Computed values

| Crystal | Functional | Wad (unrelaxed) [J/m^2] | Equilibrium interlayer distance deq [Å] | Contact work function [eV] |
|---|---|---|---|---|
| 1L MoSi2N4 on a Rh (110) electrode | r2SCAN+rVV10 | 0.873 | 2.265 | 4.539 |